DFT results

When Y4FeBi in C2/c is calculated with r2SCAN, the max. atomic-sphere spin moment ms is 2.54 μB.

When BaNiS2 in P4/nmm is calculated with r2SCAN, the max. atomic-sphere spin moment ms is 1.09 μB.